Calculated properties

HSE06 hybrid DFT run on CoSc(BO3)2 (R-3) finished: calculated minimum vertical gap between the valence and conduction bands = 4.30 eV
r2SCAN+rVV10 run on monoclinic LiHo(CN2)2 (C2/m) finished: density ρ = 4.22 g/cc
vdW-DF-cx run on orthorhombic LaNiAl2 (Cmmm) (remark: doubtful: it includes the strain energy of another functional's geometry) finished: formation energy from the elements = -0.53 eV per atom
r2SCAN+rVV10 run on rhombohedral Co2TiSnO6 (R3) finished: effective mass of electrons = 1.62 m0